Y₃Ru₂Ge₇ (Cmmm, no. 65) by r2SCAN -> conventional cell volume (Z = 2) 467.3 Å³, volume per atom 19.47 Å³
Cu₂Mn₃F₁₀ (P1, no. 1) by r²SCAN+U -> conventional cell volume 184.7 Å³, number of atoms in the cell 15
Sr₃PbSn₂O₉ (P3̄m1, no. 164) by HSE06 -> conventional cell volume 208.3 Å³, number of atoms in the cell 15, volume per atom 13.88 Å³
CuAgGa4As2Te4 (C222) by r2SCAN -> conventional cell volume 643.1 Å³, number of atoms in the cell 24, volume per atom 26.80 Å³
LuCr₂Fe₁₀ (Immm, no. 71) by PBE -> conventional cell volume 323.2 Å³, number of atoms in the cell 26, volume per atom 12.43 Å³
YAlGaN₃ (Imm2, no. 44) by PET-OMat-S (machine-learned potential) -> conventional cell volume (Z = 2) 133.9 Å³
SrS₃ (strontium trisulfide) (P4̄2₁m, no. 113) by r2SCAN -> conventional cell volume 180.6 Å³, number of atoms in the cell 8
FeUO₄ (iron uranate) (Pca2₁, no. 29) by r²SCAN+U -> conventional cell volume (Z = 4) 306.5 Å³